First-principles data

Q: What does r2SCAN meta-GGA give for CrCu7 (space group Fm-3m)?
A: The plasma frequency is 5.60 eV, the vF,rms is 6.62 ×10⁵ m/s, the product of electrical resistivity ρ and carrier mean free path λ is 10.9 ×10⁻¹⁶ Ω m² and the spin polarization of the current is -13 %.

Task: estimate the r2SCAN meta-GGA result for ScPd2Sb (space group Pmmn).
Answer: plasma frequency 1.91 eV, vF,rms 4.53 ×10⁵ m/s, product of electrical resistivity ρ and carrier mean free path λ 65.2 ×10⁻¹⁶ Ω m², minimum unscreened plasma frequency 1.71 eV, largest principal plasma frequency 2.18 eV and best-axis ρλ 52.8 ×10⁻¹⁶ Ω m²

Task: estimate the r2SCAN meta-GGA result for YWFe6Co5 (space group Imm2).
Answer: plasma frequency 1.96 eV, vF,rms 1.73 ×10⁵ m/s, product of electrical resistivity ρ and carrier mean free path λ 26.4 ×10⁻¹⁶ Ω m², minimum unscreened plasma frequency 1.70 eV, largest principal plasma frequency 2.19 eV and best-axis ρλ 21.7 ×10⁻¹⁶ Ω m²

Q: What does r2SCAN meta-GGA give for La12Ir6In (space group Im-3)?
A: The plasma frequency is 1.87 eV, the vF,rms is 2.34 ×10⁵ m/s and the product of electrical resistivity ρ and carrier mean free path λ is 37.0 ×10⁻¹⁶ Ω m².

Q: What does r2SCAN meta-GGA give for ScRu2Sn (space group Fm-3m)?
A: The plasma frequency is 3.91 eV, the vF,rms is 3.23 ×10⁵ m/s and the product of electrical resistivity ρ and carrier mean free path λ is 11.5 ×10⁻¹⁶ Ω m².

Task: estimate the r2SCAN meta-GGA result for Sc2PtAu (space group Amm2).
Answer: plasma frequency 4.07 eV, vF,rms 4.63 ×10⁵ m/s, product of electrical resistivity ρ and carrier mean free path λ 14.8 ×10⁻¹⁶ Ω m², minimum unscreened plasma frequency 3.38 eV, largest principal plasma frequency 4.40 eV and best-axis ρλ 12.5 ×10⁻¹⁶ Ω m²

Q: What does r²SCAN+rVV10 give for AgTe2Se (space group I4/mmm)?
A: The plasma frequency is 6.82 eV, the vF,rms is 10.9 ×10⁵ m/s, the product of electrical resistivity ρ and carrier mean free path λ is 12.8 ×10⁻¹⁶ Ω m², the minimum unscreened plasma frequency is 6.43 eV, the largest principal plasma frequency is 7.01 eV and the best-axis ρλ is 11.7 ×10⁻¹⁶ Ω m².